Calculated properties

Compound	Symmetry	Theory	Result
Ti5Si3O	No. 193	r2SCAN	3d-projected local density of states at the Fermi level per eV per titanium atom 0.84; 3p-projected local density of states at the Fermi level per eV per silicon atom 0.068; 2p-projected local density of states at the Fermi level per eV per oxygen atom 0.075
Ti2TaZn3	No. 123	r2SCAN	3d-projected local density of states at the Fermi level per eV per titanium atom 0.81; 5d-projected local density of states at the Fermi level per eV per tantalum atom 0.67; 3d-projected local density of states at the Fermi level per eV per zinc atom 0.014
AgIrCl2F4	C2/m	r2SCAN	4d-projected local density of states at the Fermi level per eV per silver atom 0.46; 5d-projected local density of states at the Fermi level per eV per iridium atom 1.22; 3p-projected local density of states at the Fermi level per eV per chlorine atom 0.42; 2p-projected local density of states at the Fermi level per eV per fluorine atom 0.11
LaVGe3	No. 194	r2SCAN	5d-projected local density of states at the Fermi level per eV per lanthanum atom 0.048; 4f-projected local density of states at the Fermi level per eV per lanthanum atom 0.019; 3d-projected local density of states at the Fermi level per eV per vanadium atom 0.38; 4s-projected local density of states at the Fermi level per eV per germanium atom 0.001; 4p-projected local density of states at the Fermi level per eV per germanium atom 0.050
Heusler Co2FeSn	-	r2SCAN	3d-projected local density of states at the Fermi level per eV per cobalt atom 0.097; 3d-projected local density of states at the Fermi level per eV per iron atom 0.044; 5s-projected local density of states at the Fermi level per eV per tin atom 0.029; 5p-projected local density of states at the Fermi level per eV per tin atom 0.20
Ca2MgAu6	No. 164	r2SCAN	3d-projected local density of states at the Fermi level per eV per calcium atom 0.30; 5d-projected local density of states at the Fermi level per eV per gold atom 0.075
PdAu4	No. 12	r2SCAN	4d-projected local density of states at the Fermi level per eV per palladium atom 0.32; 5d-projected local density of states at the Fermi level per eV per gold atom 0.082
Mg5Au4Ga	No. 123	r2SCAN	5d-projected local density of states at the Fermi level per eV per gold atom 0.048; 4s-projected local density of states at the Fermi level per eV per gallium atom 0.10; 4p-projected local density of states at the Fermi level per eV per gallium atom 0.47
YCrSb3	No. 57	r2SCAN	4d-projected local density of states at the Fermi level per eV per yttrium atom 0.37; 3d-projected local density of states at the Fermi level per eV per chromium atom 0.53; 5s-projected local density of states at the Fermi level per eV per antimony atom 0.040; 5p-projected local density of states at the Fermi level per eV per antimony atom 0.29
TiIr3Zn2	No. 65	r2SCAN	3d-projected local density of states at the Fermi level per eV per titanium atom 0.15; 5d-projected local density of states at the Fermi level per eV per iridium atom 0.22; 3d-projected local density of states at the Fermi level per eV per zinc atom 0.012
Y3PdCu2Al3	No. 189	r2SCAN	4d-projected local density of states at the Fermi level per eV per yttrium atom 1.08; 4d-projected local density of states at the Fermi level per eV per palladium atom 0.18; 3d-projected local density of states at the Fermi level per eV per copper atom 0.12; 3p-projected local density of states at the Fermi level per eV per aluminum atom 0.72
V3IrPt2	No. 74	r2SCAN	3d-projected local density of states at the Fermi level per eV per vanadium atom 0.89; 5d-projected local density of states at the Fermi level per eV per iridium atom 0.24; 5d-projected local density of states at the Fermi level per eV per platinum atom 0.16